B2 CsH by MACE-MPA-0 (machine-learned potential) -> unit-cell volume 56.93 Å³, number of formula units Z 1
ordered Mg₀.₈₇₅Cd₀.₁₂₅O in R3̄m by HSE -> volume of the unit cell (hexagonal axes, 48 atoms) 467.5 Å³